First-principles data

| Compound | Space group | System | Theory | Remark | Result |
|---|---|---|---|---|---|
| 4H-SiC | P63mc | C on Si's site next to Cl on C's site | DFT-r2SCAN | C_Si–Cl_C(-1) can rearrange into a lower defect; C_Si–Cl_C can rearrange into a lower defect | complex binding energy (energy released on pairing) for C(Si)^0 + Cl(C)^- → (C(Si)–Cl(C))^- 2.41 eV |
| InGeS3 | No. 162 | - | r²SCAN+rVV10 | - | unsigned quadrupole coupling constant (QCC) of Ge 35.9 MHz; highest NQR transition frequency for Ge 5.99 MHz; zz component of the S electric-field-gradient tensor in its principal axis system 10.8 ×10²¹ V/m²; η_Q(S) 0.03; unsigned quadrupole coupling constant (QCC) of S 18.1 MHz; highest NQR transition frequency for S 9.06 MHz |
| ordered ZnTe0.5Se0.5 | No. 160 | Te on the Zn site, site 3a at 0 0 0 | r²SCAN+rVV10 with HSE06 band edges | - | E_ZPL (electron capture, initial charge +1) 0.93 eV; relaxation energy for electron capture in charge state +1 0.37 eV; average vibrational quantum for electron capture by a centre of charge +1 16 meV; lower bound on the HR factor for electron capture at charge +1 23.2; classical barrier height E_b for radiationless electron capture at defect charge +1 0.22 eV; free-to-bound emission peak (radiative electron capture, initial q = +1) 0.56 eV |
| gamma-elemental gallium | - | - | DFT-r2SCAN | - | ω_p 5.77 eV; r.m.s. Fermi speed 8.68 ×10⁵ m/s; λ × ρ_0 14.0 ×10⁻¹⁶ Ω m²; lowest free-carrier plasma energy 4.38 eV; maximum plasma frequency 7.58 eV; ρ_0λ along the best axis 9.16 ×10⁻¹⁶ Ω m² |
| SrGe2O5 | No. 64 | - | DFT-r2SCAN | - | slope of ω(P) for the highest-energy phonon 3.9 cm-1/GPa; Grüneisen parameter of the highest-frequency mode 0.51; bulk modulus (K) 117 GPa |
| ZrTi2NbN4 | No. 10 | - | DFT-r2SCAN | - | CIELAB lightness 92; CIE 1976 a* coordinate -4; colour coordinate b* 24; C* 24 |
| La2Ni3Ir | No. 166 | - | DFT-r2SCAN | - | occupation n_5d per La atom 2.5; occupied La 5d band center relative to the Fermi level -2.91 eV; occupation n_4f per La atom 0.3; occupied La 4f band center relative to the Fermi level -2.03 eV; occupation n_3d per Ni atom 8.8; occupied Ni 3d band center relative to the Fermi level -1.82 eV |
| zinc monoxide | - | F–vacancy complex (F(O)–V(Zn)) | DFT-HSE06 | shallow levels aren't counted | highest stable charge state 1 e; lowest stable q -1 e |
| SrAu2F8 | No. 58 | - | DFT-r2SCAN | - | average net Bader charge per Sr atom 1.77 e; average net Bader charge per Au atom 1.56 e; average net Bader charge per F atom -0.61 e |
| Fe3Al2Si3(001) covered by Zr(10-10) | - | - | r²SCAN+rVV10 | - | minimum atom–atom distance between film and substrate 2.43 angstrom; interface dipole Δ -0.62 eV |
| Sr3La(CN2)2F5 | P1 | (100) surface | r²SCAN+rVV10 | - | surface energy 0.53 J m⁻² |
| CaAgSb | No. 62 | - | r²SCAN shifted to the HSE06 gap | - | refractive index extrapolated to infinite wavelength 3.63; ion-clamped dielectric constant 13.2; optical constant n at 589 nm 4.57; optical birefringence (λ → ∞) 0.153; 589 nm birefringence 0.856; direct optical absorption onset E_onset at 1 μm⁻¹ 1.20 eV |
| TaPdGa | No. 107 | - | DFT-r2SCAN | - | σ_abs/V for a small spherical nanoparticle in water at λ = 400–700 nm 12 μm²/μm³; σ_abs/V for a small spherical nanoparticle in water at λ = 700–1350 nm 4.4 μm²/μm³ |
| TlYS2 | R-3m | - | r²SCAN+rVV10 | - | ΔH_f -1.74 eV/atom |
| nickel(III) fluoride | No. 12 | - | r²SCAN+U+rVV10 | - | ΔH_f -1.76 eV/atom |
| Au8In2Si | Cm | - | DFT-r2SCAN | - | density of states at the Fermi level 0.27 per eV per atom |
| La2Ir4GaGe3 | No. 115 | on the lattice of La2Ir4GaSi3 | vdW-DF-C09 | - | density of states within about 0.2 eV of the Fermi energy 0.594 states/eV per atom |
| glassy 72ZnO–28GeO2 (mol%) | - | - | r²SCAN+rVV10 | a learned potential made the glass | mass density 5.12 g cm⁻³ |
| Au2Ag2Al | I4/mmm | - | LDA (VWN) | - | density of states within about 0.2 eV of the Fermi energy 0.265 states/eV per atom |
| TaPdCu | No. 187 | - | DFT-r2SCAN | - | unscreened Drude ħω_p 5.98 eV; minimum unscreened plasma energy over polarizations 5.51 eV; lowest volume plasmon energy E_p 14.42 eV; solar energy absorption of an opaque layer 40 %; daylight transmission at 10 nm thickness 16 %; width of the hyperbolic frequency range 0.00 eV |
| Li4RuPdGa2 | No. 115 | - | DFT-r2SCAN | - | occupation n_4p per Ga atom 2.5; occupied Ga 4p band center relative to the Fermi level -2.53 eV |
| AuCuSb2 | Amm2 | - | DFT-r2SCAN | - | density of states within about 0.2 eV of the Fermi energy 0.314 states/eV per atom; mean magnitude of the group velocity on the Fermi surface 8.139 10⁵ m/s; orientationally averaged unscreened plasma frequency 5.675 eV; product of resistivity and electron mean free path, averaged over directions 16.03 10⁻¹⁶ Ω m² |
| MnFe2Co3Ni6 | No. 10 | neutral Fe on the Co site (next to 2 Co, 2 Fe, 2 Mn and 6 Ni), 24-atom cell, from the pure elements | DFT-PBEsol | - | defect formation enthalpy ΔH_f 0.15 eV |
| HgCd3Se4 | P-4m2 | - | r²SCAN+rVV10 | - | volume 28.6 Å3/atom |
| CuZn2GaTe4 | I-42m | - | r²SCANh | - | computed band-gap energy 1.74 eV |
| AgZnAsO4 | I-4 | - | DFT-r2SCAN | - | rms thermal displacement of O atoms parallel to c at 298 K 0.166 angstrom; rms displacement of O perpendicular to c at 298 K 0.129 angstrom |
| BaLa2CrO5 | Immm | - | r²SCAN+U | has imaginary modes | most negative phonon frequency -159 cm^-1 |
| Li6I5Br | No. 12 | - | r²SCAN+rVV10 | - | electron effective mass for density of states calculations 0.38 mₑ; N_c at 300 K 5.9e+18 cm^-3; energy offset of the second conduction band from the first 0.49 eV; effective mass of a hole (m*_h) 1.2 mₑ; hole density-of-states effective mass 3.0 mₑ; effective DOS N_v (T = 300 K) 1.3e+20 cm^-3 |
| Ti3AlCN | P-3m1 | - | DFT-r2SCAN | - | shortest Ti–C bond length 2.06 angstrom; shortest Ti–N bond length 2.06 angstrom; shortest Ti–Al bond length 2.84 angstrom |
| SrCo2(PO4)2·2H2O | No. 12 | - | r²SCAN+U | - | electron effective mass along [001] 44 mₑ |
| dinickel boride | No. 140 | at 3 GPa | DFT-PBEsol | - | lowest zone-centre optic mode frequency (negative when imaginary) 163.6 cm^-1 |
| LiCrSe2 | No. 166 | - | HSE03 | - | net magnetic moment μ 0.75 μB per atom |